Computed values

Sc-Zr-Fe compound Sc$_{3}$ZrFe in Pnma by r2SCAN → average Fe spin magnetic moment within the atomic sphere 1.19 Bohr magnetons
CoSeI in Pmmn by r2SCAN → average Co spin magnetic moment within the atomic sphere 0.23 Bohr magnetons